Computed values

Formula & Symmetry & Functional & Result \\
\hline
Ag3PdBr6Cl2 & C2/m & r²SCAN+rVV10 & energy above the convex hull 26 meV per atom; cohesive energy of the solid 2.53 eV atom⁻¹; DOS(E$_{F}$) 0.56 per eV per atom; bare electronic specific heat coefficient γ 15.7 mJ/(mol K²); theoretical density 5.33 g/cm3 \\
Mn$_{17}$S$_{18}$ & R$\bar{3}$m, #166 & r²SCAN & energy above the convex hull 41 meV per atom; cohesive energy of the solid 4.14 eV atom⁻¹; DOS(E$_{F}$) 0.41 per eV per atom; bare electronic specific heat coefficient γ 34.3 mJ/(mol K²); theoretical density 4.18 g/cm3 \\
Mg$_{9}$SrZn$_{2}$ & I4$_{1}$/amd, #141 & r²SCAN & energy above the convex hull 0.0 meV per atom; cohesive energy of the solid 1.77 eV atom⁻¹; DOS(E$_{F}$) 0.34 per eV per atom; bare electronic specific heat coefficient γ 9.5 mJ/(mol K²); theoretical density 2.63 g/cm3 \\
AsCLa$_{4}$ & C2/c, #15 & r²SCAN & energy above the convex hull 89 meV per atom; cohesive energy of the solid 5.00 eV atom⁻¹; DOS(E$_{F}$) 0.74 per eV per atom; bare electronic specific heat coefficient γ 10.50 mJ/(mol K²); theoretical density 6.08 g/cm3 \\
La3Pd2Ge4 & C2/m & r²SCAN & energy above the convex hull 1 meV per atom; cohesive energy of the solid 4.94 eV atom⁻¹; DOS(E$_{F}$) 0.50 per eV per atom; bare electronic specific heat coefficient γ 10.53 mJ/(mol K²); theoretical density 7.28 g/cm3 \\
Ag$_{2}$Ga$_{5}$Mg & Pbam, #55 & r²SCAN & energy above the convex hull 108 meV per atom; cohesive energy of the solid 2.66 eV atom⁻¹; DOS(E$_{F}$) 0.31 per eV per atom; bare electronic specific heat coefficient γ 5.92 mJ/(mol K²); theoretical density 6.87 g/cm3 \\
Ir$_{2}$MnNi & I4/mmm, #139 & r²SCAN & energy above the convex hull 51 meV per atom; cohesive energy of the solid 5.73 eV atom⁻¹; DOS(E$_{F}$) 0.80 per eV per atom; bare electronic specific heat coefficient γ 7.60 mJ/(mol K²); theoretical density 15.84 g/cm3; ΔE$_{f}$ with SOC -0.202 eV atom⁻¹ \\
As$_{3}$C$_{3}$Cr$_{2}$Ti$_{4}$ & C2/c, #15 & r²SCAN & energy above the convex hull 92 meV per atom; cohesive energy of the solid 5.48 eV atom⁻¹; DOS(E$_{F}$) 0.51 per eV per atom; bare electronic specific heat coefficient γ 14.4 mJ/(mol K²); theoretical density 6.05 g/cm3 \\